Calculated properties

At the SevenNet-l3i5 (machine-learned potential) level, BaSrMgGa2Bi4 (space group Cm) shows a wavenumber of the lowest-lying optical phonon at the Brillouin zone centre (negative if imaginary) of 28.10 1/cm.